DFT results

crystal	symmetry	method	result
HfZrSi2O8	I-4m2	r2SCAN	cell volume V (24 atoms) 260.6 Å³
GeSe2	P-3m1	LDA	cell volume V 63.98 Å³; number of atoms in the cell 3
Ti2ScNaO6	R-3	r2SCAN	cell volume V (hexagonal axes, 30 atoms) 396.0 Å³
InS	Cmc21	HSE06	cell volume V 479.2 Å³; number of atoms in the cell 16
Ga3Cd	P4/mmm	LDA	cell volume V 72.46 Å³; number of formula units Z 1; volume per atom 18.11 Å³
Ga2In2CdZnSe4Te4	C2	PBEsol	cell volume V 817.6 Å³; number of formula units Z 2
BeAl2GeN4	I-4	r2SCAN	cell volume V 157.8 Å³; number of atoms in the cell 16
Ga8Ge2As8H9Cl8F	P3m1	r2SCAN+rVV10	cell volume V 752.0 Å³; number of formula units Z 1